Simulation summary

Y2Sc2O (P4/mmm, no. 123) by r²SCAN with the coupling to phonons -> electronic heat capacity coefficient calculated with r2SCAN, after any correction for spin-orbit interaction 18.87 mJ/(mol K²)